First-principles data

r²SCAN+rVV10 predicts that CsRbPa2Te6 (Fm-3m) has a ΔE_f of -1.10 eV/atom.